hexagonal tungsten disilicide / DFT (PBE) / conventional cell volume (9 atoms) 122.6 Å³
La2PdAu in Pmma / r2SCAN meta-GGA / conventional cell volume (8 atoms) 213.5 Å³ / volume per atom 26.69 Å³